Simulation summary

PBEsol run on monoclinic PtCu3 [C2/m] finished: conventional cell volume = 99.37 Å³, number of formula units Z = 2
AM05 run on cubic CdHgS2 [F-43m] finished: unit cell volume = 1600 Å³, number of formula units Z = 16
r2SCAN run on orthorhombic RbPd5Sb3 [Cmcm] finished: volume of the unit cell = 784.1 Å³, number of atoms in the cell = 36
PBEsol run on NiSc [Cmcm] finished: conventional cell volume (8 atoms) = 127.3 Å³
r2SCAN run on orthorhombic Zr2ON2 [Fddd] finished: unit cell volume = 1122 Å³, number of formula units Z = 16
r2SCAN-L run on tetragonal Ga2Se2Te [I41md] finished: volume of the unit cell = 580.9 Å³, number of formula units Z = 4, volume per atom = 29.04 Å³
PBEsol run on cubic Ca6In2O [Fm-3m] finished: volume of the unit cell = 956.1 Å³, number of atoms in the cell = 36, volume per atom = 26.56 Å³
r2SCAN run on KAlP2O7 [P21/c] finished: volume of the unit cell (Z = 4) = 547.4 Å³